Simulation summary

When LiPd2Au5 (space group I4/mmm) is calculated with r²SCAN, the free-carrier plasma energy without interband screening is 6.40 eV, the lowest bare plasma energy over all polarisations is 6.05 eV, the Q_LSP (−ε′/ε″) at 633 nm is 0.71, the solar-weighted absorptance of an optically thick sample is 31 %, the T_vis of a 10 nm film is 32 % and the width of the hyperbolic region is 0.00 eV.
When CrFeGe2 (space group P21) is calculated with r²SCAN, the Cr 3d partial density of states at the Fermi level per eV per Cr atom is 0.37, the Fe 3d partial density of states at the Fermi level per eV per Fe atom is 0.55, the Ge 4s partial density of states at the Fermi level per eV per Ge atom is 0.008 and the Ge 4p partial density of states at the Fermi level per eV per Ge atom is 0.064.